[HISS] BeHgGeTe4 (I-4, #82): average volume per atom = 30.0 Å³ per atom
[r²SCAN+rVV10] CuSeF (C2/m, #12): net magnetization = 0.00 μB/atom